| formula | space group | case | method | Sommerfeld coefficient γ [mJ/(mol K²)] |
|---|---|---|---|---|
| Co2Cu3In5 | No. 156 | at 12 GPa | PBEsol+DMFT | 35.42 |
| ordered Zr0.5Ti0.5As | No. 166 | - | PBEsol+DMFT | 3.838 |